Compound; Space group; System; Method; Result
Co3Zn2B2; Cmmm, orthorhombic; nonmagnetic calculation; HSE06; calculated Eg 0.0 eV
GaTeI; P3m1, trigonal; -; HSE06+D3; formation energy per atom -0.5 eV/atom
Tm3AlO6; Cmc2_1, orthorhombic; -; r2SCAN; "crystal density 8.46 g/cm3; energy above the lowest-energy combination of other phases 24 meV/atom"
La2Fe2Si2N; C2/m, monoclinic; -; r2SCAN; formation energy per atom -0.8 eV/atom
Sr3Zn2; P4/mbm; -; r2SCAN; "mean atoms-in-molecules (AIM) charge on Sr 0.99 e; mean atoms-in-molecules (AIM) charge on Zn -1.49 e"
Ba3In2Al3; P6_3/mmc, hexagonal; -; r2SCAN; "G 21.5 GPa; tensile modulus 53.6 GPa; Poisson's ratio σ 0.24; crystal density 4.85 g/cm3; incompressibility K 34.9 GPa; A^U 0.43"
Ra2LaNbO6; C2/m, monoclinic; -; r2SCAN; crystal density 7.73 g/cm3
Ba2CoSi2O7; C2/c; -; r2SCAN+U; "G 33.4 GPa; tensile modulus 88.5 GPa; Poisson's ratio σ 0.32; crystal density 4.64 g/cm3; incompressibility K 81.2 GPa; A^U 0.74"